When AuBa2P (Fm-3m) is calculated with r²SCAN+rVV10, the density is 6.98 g/cm³.
We ran DFT-r2SCAN on ordered Mg0.75Cd0.25BeH4 (P-4) and found that its density is 1.53 g/cm³ and its cohesive energy is 2.54 eV/atom.
When Co2BiO6 (P-31m) is calculated with r²SCAN+U, the density is 7.65 g/cm³, the energy above competing phases is 99 meV/atom and the states at Fermi level is 0.58 per eV per atom.
We ran r²SCAN+rVV10 on SnSb2Te4 (R-3m) and found that its density is 6.33 g/cm³, its energy above competing phases is 0 meV/atom and its cohesive energy is 2.87 eV/atom. When it is measured, the density is 6.493 g/cm³ (trigonal, calculated from lattice parameters).
When HgCuAgGeS4 (I-4) is calculated with DFT-r2SCAN, the density is 5.55 g/cm³, the energy above competing phases is 6 meV/atom and the cohesive energy is 3.20 eV/atom.
When Ti2CrRh (P4/mmm) is calculated with DFT-r2SCAN, the density is 7.25 g/cm³, the energy above competing phases is 30 meV/atom, the cohesive energy is 5.04 eV/atom and the states at Fermi level is 0.49 per eV per atom.
We ran r²SCAN+rVV10 on amorphous aluminum silicon oxynitride (Al0.59Si0.41O1.415N0.193) (remark: a learned potential made the glass) and found that its density is 2.779 g/cm³, its Young's modulus is 118.852 GPa, its mean coordination of the cations is 4.226, its mean bond length is 1.748 Å and its formation energy is -2.823 eV/atom.
We ran DFT-r2SCAN on Pt6Cu5In (C2/m) and found that its density is 15.58 g/cm³, its energy above competing phases is 45 meV/atom, its cohesive energy is 4.89 eV/atom and its states at Fermi level is 0.48 per eV per atom.
When WBa2PN5 (Pm) is calculated with DFT-r2SCAN, the density is 5.54 g/cm³, the energy above competing phases is 22 meV/atom and the cohesive energy is 5.37 eV/atom.
We ran DFT-r2SCAN on La5Si2Te (I4/mcm) and found that its density is 6.04 g/cm³.
We ran DFT-PBEsol on LaMnGa (P4/nmm) (remark: not the ground state) and found that its density is 6.915 g/cm³, its mean distance to the nearest neighbour is 2.710 Å, its lattice constant a is 4.195 Å, its lattice constant c is 7.191 Å and its mean distance from the Ga site to its 4 nearest neighbours is 2.508 Å.
When SnMg2O4 (Cmmm) is calculated with DFT-r2SCAN, the density is 4.73 g/cm³, the energy above competing phases is 124 meV/atom and the cohesive energy is 4.97 eV/atom. In experiments on SnMg2O4 (Fd-3m), the density is 4.74 g/cm³.
We ran r²SCAN+rVV10 on amorphous Zn49In39Al12 oxide (remark: a learned potential made the glass) and found that its density is 5.80 g/cm³.
We ran r²SCAN+rVV10 on InRbTe2 (I4/mcm) and found that its density is 5.24 g/cm³, its energy above competing phases is -81 meV/atom and its cohesive energy is 3.00 eV/atom.
When amorphous Te0.58Se0.26As0.16 is calculated with r²SCAN+rVV10 (remark: a learned potential made the glass), the density is 5.28 g/cm³.
When CeOAt (P4/nmm) is calculated with r²SCAN+rVV10, the density is 7.50 g/cm³ and the formation energy with spin-orbit coupling is -2.788 eV/atom.
We ran r²SCAN+rVV10 on amorphous As0.35Se0.35Ge0.3 (remark: a learned potential made the glass) and found that its density is 4.707 g/cm³, its Young's modulus is 30.035 GPa, its mean coordination is 2.953, its mean bond length is 2.454 Å and its formation energy is -0.037 eV/atom.
When Cu7S4 (P-43m) is calculated with DFT-r2SCAN, the density is 5.86 g/cm³, the energy above competing phases is 50 meV/atom, the cohesive energy is 3.74 eV/atom and the states at Fermi level is 0.40 per eV per atom. Experimentally, Cu7S4 (anilite, Pnma) has a density of 5.68 g/cm³ (calculated from X-ray cell).
When Er8Mn3Mo5O28 (C2) is calculated with r²SCAN+U, the density is 7.59 g/cm³ and the energy above competing phases is 10 meV/atom.
When rhombohedral FeF3 (R-3c) is calculated with r²SCAN+U, the density is 3.66 g/cm³. Measurements on it find a density of 3.52 g/cm³ (293 K).
We ran DFT-r2SCAN on Sc2CaS4 (Pnma) and found that its density is 2.95 g/cm³, its energy above competing phases is -4 meV/atom and its cohesive energy is 5.41 eV/atom.
When ZnSr2P2 (Cmc2_1) is calculated with r²SCAN+rVV10, the density is 4.02 g/cm³, the energy above competing phases is -51 meV/atom and the cohesive energy is 3.65 eV/atom.
When W2BaO6 (Cmcm) is calculated with HSEsol, the density is 8.12 g/cm³ and the energy above competing phases is 54 meV/atom.
When HfScC2 (R-3m) is calculated with DFT-r2SCAN, the density is 8.13 g/cm³, the energy above competing phases is 128 meV/atom, the cohesive energy is 7.14 eV/atom and the states at Fermi level is 0.46 per eV per atom.